Computed values

| crystal | symmetry | functional | reflectance (450 nm) [%] | reflectance (550 nm) [%] | reflectance (633 nm) [%] | reflectance (650 nm) [%] |
|---|---|---|---|---|---|---|
| YBa2S3 | No. 164 | r2SCAN+rVV10 | 11 | 5 | 2 | 2 |
| ZnPt6Ba2As | No. 12 | r²SCAN | 51 | 51 | 50 | 49 |
| CuTi10Sb5 | No. 97 | r²SCAN | 41 | 41 | 48 | 49 |
| ZnCuMg2 | No. 123 | r²SCAN | 84 | 87 | 87 | 87 |
| AlZn2Pt4La | No. 166 | r²SCAN | 51 | 64 | 66 | 66 |
| Cu8Pt2Rh | No. 12 | r²SCAN | 57 | 63 | 67 | 67 |
| CuPt7Ca2P3 | No. 119 | r²SCAN | 48 | 55 | 60 | 60 |
| GaCuCoTi | No. 216 | r²SCAN | 42 | 44 | 49 | 51 |